First-principles data

Br3 Cl1 S1 (space group Pmn2_1, No. 31)
functional: r2SCAN+rVV10
conduction-band effective mass: 1.80 m_0

Au3Bi3Te5Se (space group Cm)
functional: r2SCAN
remark: doubtful: the gap is so narrow that the bands may be inverted
conduction-band effective mass: 0.15 m_0

Ce3 Cu1 Ge1 S7 (space group P6_3, No. 173)
functional: r2SCAN
conduction-band effective mass: 15.00 m_0

Cu2 Ge3 Te4 (space group C2/m, No. 12)
functional: r2SCAN+rVV10
conduction-band effective mass: 0.19 m_0

Bi1 Mg1 Rb1 (space group P4/nmm, No. 129)
functional: HSE06
conduction-band effective mass: 0.09 m_0

RuAs4 (space group P21/c)
functional: r2SCAN
conduction-band effective mass: 0.52 m_0

Br6 Ca1 In1 Na1 Sr1 (space group R3, No. 146)
functional: HSE06
conduction-band effective mass: 0.81 m_0

Cd2 Se1 Te1 (space group R3m, No. 160)
functional: r2SCAN+rVV10
conduction-band effective mass: 0.10 m_0

Mg1 Na4 Se6 Si2 (space group C2, No. 5)
functional: MS1
conduction-band effective mass: 0.77 m_0

Cl8 H5 N6 O2 P5 (space group P-1, No. 2)
functional: r2SCAN+rVV10
conduction-band effective mass: 5.90 m_0

Ca2 Co2 O5 (space group P2/c, No. 13)
functional: r2SCAN+U
conduction-band effective mass: 5.20 m_0

Al2 In1 S3 (space group C2/m, No. 12)
functional: r2SCAN+D4
conduction-band effective mass: 0.65 m_0

Al2 Ga1 In3 Sb6 (space group Cm, No. 8)
functional: r2SCAN
conduction-band effective mass: 0.04 m_0

Ca1 Cl3 Cu1 (space group C2/c, No. 15)
functional: r2SCAN+rVV10
conduction-band effective mass: 0.65 m_0

Cs2 H2 S1 Se1 (space group P-1, No. 2)
functional: AM05
conduction-band effective mass: 0.37 m_0

Br8 Na1 Pb2 Pu1 (space group P-1, No. 2)
functional: r2SCAN+rVV10
conduction-band effective mass: 12.00 m_0